Simulation summary

Q: What does r2SCAN meta-GGA give for LaPd2Si (Pnma)?
A: The shortest Pd–Si bond length is 2.53 angstrom and the shortest La–Pd bond length is 2.99 angstrom.

Q: What does r2SCAN+rVV10 give for rhombohedral Pb2BiI (R-3m, no. 166)?
A: The shortest Pb–Bi bond length is 3.18 angstrom and the shortest Pb–I bond length is 3.48 angstrom.

Task: estimate the r2SCAN meta-GGA result for orthorhombic RbOCN (Ima2, no. 46).
Answer: shortest C–N bond length 1.19 angstrom, shortest C–O bond length 1.22 angstrom and shortest Rb–O bond length 3.05 angstrom

Task: estimate the r2SCAN+U+rVV10 result for monoclinic MnSn2F6 (C2/c, no. 15).
Answer: shortest Mn–F bond length 2.04 angstrom and shortest Sn–F bond length 2.13 angstrom

Task: estimate the r2SCAN meta-GGA result for monoclinic LaMg3Rh (P2_1/m, no. 11).
Answer: shortest La–Rh bond length 2.69 angstrom and shortest Mg–Rh bond length 2.74 angstrom

Q: What does r2SCAN meta-GGA give for BaAg6O4 (Pnna)?
A: The shortest Ag–O bond length is 2.06 angstrom and the shortest Ba–O bond length is 2.59 angstrom.

Task: estimate the r2SCAN+U result for MgFeSi4O10 (P4/ncc).
Answer: shortest Si–O bond length 1.60 angstrom, shortest Fe–O bond length 2.04 angstrom and shortest Mg–O bond length 2.10 angstrom

Q: What does r2SCAN meta-GGA give for cubic Ru2GaSb (Fm-3m, no. 225)?
A: The shortest Ru–Ga bond length is 2.70 angstrom and the shortest Ru–Sb bond length is 2.70 angstrom.

Task: estimate the r2SCAN meta-GGA result for tetragonal LiRhSn4 (I4/mcm, no. 140).
Answer: shortest Rh–Sn bond length 2.81 angstrom and shortest Li–Rh bond length 2.85 angstrom

Q: What does r2SCAN meta-GGA give for AuIr5S8 (F-43m)?
A: The shortest Ir–S bond length is 2.33 angstrom and the shortest Au–S bond length is 2.41 angstrom.

Q: What does r2SCAN meta-GGA give for ThCr2Si2-type NdCo2Si2?
A: The shortest Co–Si bond length is 2.27 angstrom and the shortest Nd–Si bond length is 3.08 angstrom.

Q: What does r2SCAN meta-GGA give for tetragonal Sc4NbCo5 (P4/mmm, no. 123)?
A: The shortest Nb–Co bond length is 2.62 angstrom and the shortest Sc–Co bond length is 2.68 angstrom.

Q: What does r2SCAN meta-GGA give for monoclinic CaIn6Ga2 (C2/m, no. 12)?
A: The shortest In–Ga bond length is 2.82 angstrom, the first-neighbor distance r(In–In) is 3.08 angstrom and the shortest Ca–Ga bond length is 3.16 angstrom.

Task: estimate the r2SCAN meta-GGA result for Pd2Cu8Zn (P-1).
Answer: first-neighbor distance r(Cu–Cu) 2.50 angstrom, shortest Cu–Zn bond length 2.56 angstrom and shortest Pd–Cu bond length 2.56 angstrom

Q: What does r2SCAN+rVV10 give for trigonal KErSnI6 (P312, no. 149)?
A: The shortest Er–I bond length is 3.00 angstrom, the shortest Sn–I bond length is 3.16 angstrom and the shortest K–I bond length is 3.45 angstrom.

Q: What does r2SCAN+U give for CrReO4 (C2/m)?
A: The shortest Re–O bond length is 1.91 angstrom and the shortest Cr–O bond length is 1.94 angstrom.

Q: What does r2SCAN+U give for rhombohedral Zn2MnWO6 (R3, no. 146)?
A: The shortest W–O bond length is 1.85 angstrom, the shortest Zn–O bond length is 1.91 angstrom and the shortest Mn–O bond length is 2.11 angstrom.

Q: What does r2SCAN meta-GGA give for RuIr3O8 (Immm)?
A: The shortest Ru–O bond length is 1.95 angstrom and the shortest Ir–O bond length is 1.96 angstrom.

Q: What does r2SCAN meta-GGA give for Al3Si2O7(OH)3 (P-1)?
A: The shortest H–O bond length is 0.97 angstrom, the shortest Si–O bond length is 1.62 angstrom and the shortest Al–O bond length is 1.81 angstrom.

Q: What does r2SCAN meta-GGA give for tetragonal La2PdPt3Sb4 (P-4m2, no. 115)?
A: The shortest Pt–Sb bond length is 2.61 angstrom, the shortest Pd–Sb bond length is 2.70 angstrom and the shortest La–Pd bond length is 3.43 angstrom.

Task: estimate the r2SCAN meta-GGA result for monoclinic IrCu5 (C2/m, no. 12).
Answer: first-neighbor distance r(Cu–Cu) 2.51 angstrom and first-neighbor distance r(Ir–Ir) 2.59 angstrom

Task: estimate the r2SCAN meta-GGA result for tetragonal HfAgIn2 (P4/mmm, no. 123).
Answer: shortest Ag–In bond length 2.99 angstrom and shortest Hf–In bond length 3.10 angstrom

Task: estimate the r2SCAN meta-GGA result for monoclinic NiPdAs4 (P2_1/c, no. 14).
Answer: shortest Ni–As bond length 2.38 angstrom and shortest Pd–As bond length 2.49 angstrom

Q: What does r2SCAN meta-GGA give for orthorhombic Mn2Zn (Cmcm, no. 63)?
A: The first-neighbor distance r(Mn–Mn) is 2.63 angstrom and the shortest Mn–Zn bond length is 2.64 angstrom.

Task: estimate the r2SCAN+rVV10 result for Y3InO (P1).
Answer: shortest Y–O bond length 2.18 angstrom and first-neighbor distance r(In–In) 2.99 angstrom

Task: estimate the r2SCAN meta-GGA result for tetragonal SrZrN2 (P4/nmm, no. 129).
Answer: shortest Zr–N bond length 2.01 angstrom and shortest Sr–N bond length 2.52 angstrom

Q: What does r2SCAN+rVV10 give for PdBi2 (Fm-3m)?
A: The shortest Pd–Bi bond length is 2.93 angstrom.

Q: What does r2SCAN meta-GGA give for rhombohedral ScZr3Fe8 (R3m, no. 160)?
A: The first-neighbor distance r(Fe–Fe) is 2.50 angstrom, the shortest Zr–Fe bond length is 2.92 angstrom and the shortest Sc–Fe bond length is 2.93 angstrom.

Q: What does r2SCAN meta-GGA give for ScPdB4 (Pbam)?
A: The first-neighbor distance r(B–B) is 1.70 angstrom, the shortest Pd–B bond length is 2.24 angstrom and the shortest Sc–B bond length is 2.55 angstrom.

Task: estimate the r2SCAN meta-GGA result for hexagonal Ca3Pt2In3 (P-62m, no. 189).
Answer: shortest Pt–In bond length 2.86 angstrom and shortest Ca–Pt bond length 3.03 angstrom

Q: What does r2SCAN+U give for Tl3Cu2F7 (I4/mmm)?
A: The shortest Cu–F bond length is 1.87 angstrom and the shortest Tl–F bond length is 2.83 angstrom.

Task: estimate the r2SCAN meta-GGA result for orthorhombic Ni14RhCu (Amm2, no. 38).
Answer: first-neighbor distance r(Ni–Ni) 2.45 angstrom, shortest Ni–Cu bond length 2.48 angstrom and shortest Rh–Cu bond length 2.48 angstrom